{"compound": "LaSbOSe2", "space_group": "P4/nmm, #129", "method": "r2SCAN+rVV10", "layer thickness z_max − z_min from atomic coordinates [Å]": 11.30, "relaxation strain of the exfoliated layer [%]": -0.2, "bulk interlayer spacing [Å]": 14.41, "closest interlayer contact distance [Å]": 3.48}
{"compound": "C16H24N6O6S2", "space_group": "P-1, #2", "method": "r2SCAN+rVV10", "energy above the hull (EAH) [meV/atom]": 132, "atomization energy per atom [eV atom⁻¹]": 4.65, "mass density [g/cm^3]": 1.55}